Simulation summary

With HSE06, we obtain for monoclinic Na2OsVO6 [C2/m, no. 12] a ρ of 6.08 g/cm^3 and a decomposition energy ΔE_d (compound minus competing phases) of 108 meV/atom.
With r2SCAN+rVV10, we obtain for monoclinic HfTaSe4 [P2/m, no. 10] a plasma energy of 3.46 eV, a √⟨v_F²⟩ of 5.73 ×10⁵ m/s, a ρ·λ of 24.1 ×10⁻¹⁶ Ω m², a minimum unscreened plasma frequency of 1.18 eV, a largest principal value of ω_p of 4.44 eV and an electrical resistivity times electron mean free path (ρ·λ) for transport along the best axis of 15.2 ×10⁻¹⁶ Ω m².
With r²SCAN, we obtain for tetragonal YRh4In3 [P4/mmm, no. 123] a cell volume per atom of 17.2 Å3/atom.
Calculations on cubic Ra2SrIrO6 [Fm-3m, no. 225] with r²SCAN yield an E_f of -2.27 eV atom⁻¹.
Calculations on the Sn–vacancy pair moving on the Al sublattice in wurtzite AlN (q = -2) with HSE06 (remark: this method missed its lab check) yield a hopping barrier within the (0 0 1) plane of 2.73 eV.
Calculations on hexagonal MnNiGe [P63/mmc, no. 194] with r²SCAN yield a lightness (L*) of 78, a CIELAB red-green coordinate a* of 0.00, a CIE 1976 b* coordinate of 4 and a CIELAB chroma C* of 4.
With r2SCAN+rVV10, we obtain for CaInGaBi [Pmmm] an indium 5s occupation number per atom of 1.4, an occupied In 5s band centre relative to E_F of -5.00 eV, an indium 5p occupation number per atom of 2.0, a gallium 4s occupation number per atom of 1.6, an occupied Ga 4s band centre relative to E_F of -5.38 eV and a gallium 4p occupation number per atom of 2.0.
With SCAN, we obtain for CsKSe [P4/nmm] (on the lattice of CsTlSe) a lowest photon energy hν with α ≥ 10 μm⁻¹ of 3.606 eV, a reflectance (589 nm) of 12.36 %, a 589 nm refractive index of 2.084, a 589 nm extinction coefficient of 0.000, a 193 nm refractive index of 1.274 and a 193 nm extinction coefficient of 1.081.
Calculations on tetragonal Ni6GaGe [P4/mmm, no. 123] with r²SCAN yield a closest Ni–Ni contact distance of 2.49 angstrom, a shortest Ni–Ga bond length of 2.50 angstrom and a shortest Ni–Ge bond length of 2.50 angstrom.
With vdW-DF-cx, we obtain for Sn5Te4Se [R-3m] a ρ of 6.45 g/cm^3, a decomposition energy ΔE_d (compound minus competing phases) of 4 meV/atom and an electronic density of states at the Fermi level N(E_F) of 0.01 per eV per atom.
With PBEsol, we obtain for hexagonal Ti3Ir2NiZn3 [P-62m, no. 189] a calculated E_gap of 0.00 eV.
With r²SCAN, we obtain for rhombohedral Ti3H [R-3m, no. 166] a cell volume per atom of 13.6 Å3/atom.
Calculations on hexagonal BaZnSn [P63/mmc, no. 194] with r²SCAN yield an elastic shear modulus of 29.1 GPa, an elastic modulus of 70.2 GPa, a Poisson's ratio ν of 0.20, a ρ of 5.61 g/cm^3, a bulk modulus under hydrostatic loading of 38.8 GPa and a universal anisotropic index of 0.26.
Calculations on an orthorhombic Mn3Fe3Ga2(010) slab [Pmmm, no. 47] (terminated by Mn2Fe2 over MnFeGa2) with r²SCAN yield an electron work function of 4.00 eV.
With r²SCAN, we obtain for tetragonal K2CuCdF6 [P4/mmm, no. 123] a m_h (∥ ab) of 6.3 m_e and a hole effective mass along c of 0.95 m_e.
Calculations on Sr3CdRhO6 [R-3c] with r²SCAN yield a main component V_zz of the EFG tensor at Sr of -4.26 ×10²¹ V/m², an EFG asymmetry parameter η at the Sr site of 0.59, an absolute value of the nuclear quadrupole coupling constant of strontium of 31.4 MHz, a highest NQR transition frequency for Sr of 5.09 MHz, a main component V_zz of the EFG tensor at Cd of -10.2 ×10²¹ V/m² and an EFG asymmetry parameter η at the Cd site of 0.17.
Calculations on Mg5Pt6Sn [Cmmm] with r²SCAN yield a R(450 nm) of 55 %, a R(550 nm) of 54 %, a R(633 nm) of 60 % and a R(650 nm) of 62 %.
With rVV10, we obtain for a two-dimensional structure of tetragonal MnCoTe2 [P-4m2, no. 115] (1 ML) a cleavage energy E_cl of 0.56 J/m^2.
With LDA, we obtain for monoclinic Cd2HgZnTe4 [Pm, no. 6] an E_f of -0.22 eV atom⁻¹.
Calculations on TlAlF4 [P4/mmm] with r²SCAN yield an E above hull of 7 meV/atom, an atomisation energy per atom of 4.79 eV atom⁻¹, a ρ of 6.08 g/cm^3 and a SOC-corrected formation energy of -3.222 eV atom⁻¹. Experimentally, it has a density of 6.09 g/cm³ (tetragonal).
Calculations on orthorhombic Hf2ZrRh4Si4 [Immm, no. 71] with r²SCAN yield a DOS(E_F) of 0.48 per eV per atom.
Calculations on tetragonal ZnMnCrTe3 [P4mm, no. 99] with r2SCAN+rVV10 yield an E_f of -0.36 eV atom⁻¹.
Calculations on orthorhombic Ru2ZnSi [Cmcm, no. 63] with r²SCAN yield an imaginary part of the dielectric constant due to interband transitions at 0.5 eV of 44, an imaginary part of the dielectric constant due to interband transitions at 0.75 eV of 34, an imaginary part of the dielectric constant due to interband transitions at 1 eV of 26, an imaginary part of the dielectric constant due to interband transitions at 1.25 eV of 22, an imaginary part of the dielectric constant due to interband transitions at 1.5 eV of 26 and an imaginary part of the dielectric constant due to interband transitions at 2 eV of 24.
Calculations on monoclinic AgZn2O(BO3) [P21/c, no. 14] with r²SCAN yield an E_f of -1.60 eV atom⁻¹.
Calculations on a nearest-neighbor H_i–Si_Al pair in theta-Al2O3 with HSE06 (remark: shallow levels aren't counted) yield a highest thermodynamically stable charge state of 2 e and a min. stable charge state of 0 e.
Calculations on In7Te10 [R32] with r2SCAN and r2SCAN+rVV10 (remark: signs depend on the cell's orientation) yield an ionic part of the EO coefficient r11 of -0.39 pm/V and an ionic part of the EO coefficient r41 of -0.98 pm/V.
Calculations on Sn4TiS4Se6 [P3m1] (at 1 GPa) with r2SCAN+D3(BJ) yield an a-axis lattice constant of 3.699 angstrom, a unit-cell parameter c of 29.66 angstrom, a ρ of 5.315 g/cm^3, a mean distance to the closest neighbouring atom of 2.603 angstrom, a min. Sn–1NN distance of 2.580 angstrom and a longest Sn–X distance (X = first-shell neighbor) of 2.674 angstrom.
With r²SCAN, we obtain for tetragonal ordered Mg0.2Zn0.8Cu3 [P4/mmm, no. 123] a ħω_p (intraband, unscreened) of 8.46 eV, a lowest of the three principal unscreened plasma energies of 8.25 eV, a lowest plasmon frequency of 10.31 eV, a −ε′/ε″ (633 nm) of 3.5, a percentage of solar radiation absorbed by an opaque slab of 17 % and a daylight transmittance of a 10 nm film of 49 %.
With r²SCAN, we obtain for orthorhombic Cu2SiSeS2 [Imm2, no. 44] an electron effective mass m_n* (density of states) of 0.84 m_e, a conduction band effective density of states N_c at 300 K of 1.9e+19 per cm³, an energy of the next conduction band above the lowest one of 1.73 eV, an effective mass of holes of 0.85 m_e, a m_dh* of 2.1 m_e and an effective density of states for holes at T = 300 K of 7.7e+19 per cm³.
With r²SCAN, we obtain for RbK2CuF6 [P21/c] an E_f of -2.55 eV atom⁻¹.
With r²SCAN, we obtain for tetragonal NbZnAl2 [P4/mmm, no. 123] a shortest Nb–Al bond length of 2.77 angstrom and a shortest Zn–Al bond length of 2.77 angstrom.
Calculations on orthorhombic YCuAg2 [Cmcm, no. 63] with r²SCAN yield a calculated E_gap of 0.00 eV.